Calculated properties

When Rh2GaB2 (space group I4/mmm) is calculated with r2SCAN meta-GGA, the colour CIELAB (L*) is 64, the colour CIELAB (a*) is 4, the colour CIELAB (b*) is -11 and the colour CIELAB (C*) is 11. We ran r²SCAN+rVV10 on CaLa2YTe4 (space group P2/m) and found that its colour CIELAB (L*) is 43, its colour CIELAB (a*) is 18, its colour CIELAB (b*) is -8 and its colour CIELAB (C*) is 20. We ran r2SCAN meta-GGA on SrCu3Ag2 (space group P6/mmm) and found that its colour CIELAB (L*) is 83, its colour CIELAB (a*) is 7, its colour CIELAB (b*) is 6 and its colour CIELAB (C*) is 9. We ran r2SCAN meta-GGA on Ba4AgIn2 (space group I4/mmm) and found that its colour CIELAB (L*) is 73, its colour CIELAB (a*) is 6, its colour CIELAB (b*) is 5 and its colour CIELAB (C*) is 7. When Sr2PtSi2 (space group C2/m) is calculated with r2SCAN meta-GGA, the colour CIELAB (L*) is 70, the colour CIELAB (a*) is -6, the colour CIELAB (b*) is 3 and the colour CIELAB (C*) is 7. We ran r2SCAN meta-GGA on YNiGaAl3 (space group Cmcm) and found that its colour CIELAB (L*) is 79, its colour CIELAB (a*) is 0.00, its colour CIELAB (b*) is -1 and its colour CIELAB (C*) is 1. We ran r²SCAN+rVV10 on CsK2Pt3P2 (space group R-3m) and found that its colour CIELAB (L*) is 69, its colour CIELAB (a*) is -1, its colour CIELAB (b*) is 13 and its colour CIELAB (C*) is 13. When HfCoRu2C (space group P4/mmm) is calculated with r2SCAN meta-GGA, the colour CIELAB (L*) is 75, the colour CIELAB (a*) is 1, the colour CIELAB (b*) is -4 and the colour CIELAB (C*) is 4. When Ba4Pd3Ge (space group Pmm2) is calculated with r2SCAN meta-GGA, the colour CIELAB (L*) is 71, the colour CIELAB (a*) is -1, the colour CIELAB (b*) is 2 and the colour CIELAB (C*) is 2. When Sc3Pd12Ga (space group P4/mmm) is calculated with r2SCAN meta-GGA, the colour CIELAB (L*) is 81, the colour CIELAB (a*) is -2, the colour CIELAB (b*) is -7 and the colour CIELAB (C*) is 8. We ran r2SCAN meta-GGA on Sc4Mg5Hf (space group P4/mmm) and found that its colour CIELAB (L*) is 81, its colour CIELAB (a*) is -2, its colour CIELAB (b*) is -1 and its colour CIELAB (C*) is 3. We ran r2SCAN meta-GGA on HfTaFeCo (space group F-43m) and found that its colour CIELAB (L*) is 77, its colour CIELAB (a*) is 0.00, its colour CIELAB (b*) is 1 and its colour CIELAB (C*) is 1. We ran r2SCAN meta-GGA on Pt2Cu3Au (space group P4/mmm) and found that its colour CIELAB (L*) is 81, its colour CIELAB (a*) is 4, its colour CIELAB (b*) is 3 and its colour CIELAB (C*) is 5. We ran r2SCAN meta-GGA on Sc3CuAl3Ge2 (space group P-62m) and found that its colour CIELAB (L*) is 78, its colour CIELAB (a*) is 1, its colour CIELAB (b*) is 3 and its colour CIELAB (C*) is 3. When Y3CuIn5 (space group P-62m) is calculated with r2SCAN meta-GGA, the colour CIELAB (L*) is 76, the colour CIELAB (a*) is 0.00, the colour CIELAB (b*) is -2 and the colour CIELAB (C*) is 2. When LaPtSi (space group P-6m2) is calculated with r2SCAN meta-GGA, the colour CIELAB (L*) is 77, the colour CIELAB (a*) is 4, the colour CIELAB (b*) is 19 and the colour CIELAB (C*) is 19. We ran r2SCAN meta-GGA on Ca4SiP (space group I41/amd) and found that its colour CIELAB (L*) is 59, its colour CIELAB (a*) is -1, its colour CIELAB (b*) is -7 and its colour CIELAB (C*) is 7. We ran r2SCAN meta-GGA on Fe2Ga (space group P63/mmc) and found that its colour CIELAB (L*) is 78, its colour CIELAB (a*) is -1, its colour CIELAB (b*) is 3 and its colour CIELAB (C*) is 3. We ran r2SCAN meta-GGA on C11b Ti2Pd and found that its colour CIELAB (L*) is 82, its colour CIELAB (a*) is 0.00, its colour CIELAB (b*) is 3 and its colour CIELAB (C*) is 3. We ran r2SCAN meta-GGA on LaNiCuIn5 (space group Imm2) and found that its colour CIELAB (L*) is 82, its colour CIELAB (a*) is 1, its colour CIELAB (b*) is 0.00 and its colour CIELAB (C*) is 1. We ran r2SCAN meta-GGA on Y2Ge5 (space group Pmmn) and found that its colour CIELAB (L*) is 81, its colour CIELAB (a*) is 1, its colour CIELAB (b*) is 7 and its colour CIELAB (C*) is 7. We ran r2SCAN meta-GGA on LaMg8Ir4 (space group I4/mmm) and found that its colour CIELAB (L*) is 75, its colour CIELAB (a*) is -2, its colour CIELAB (b*) is 1 and its colour CIELAB (C*) is 2. When Zr3Ru2Pt (space group P4/mmm) is calculated with r2SCAN meta-GGA, the colour CIELAB (L*) is 74, the colour CIELAB (a*) is 3, the colour CIELAB (b*) is 2 and the colour CIELAB (C*) is 3. When Ba2Pd3PtSn4 (space group P-4m2) is calculated with r2SCAN meta-GGA, the colour CIELAB (L*) is 82, the colour CIELAB (a*) is -6, the colour CIELAB (b*) is 20 and the colour CIELAB (C*) is 21.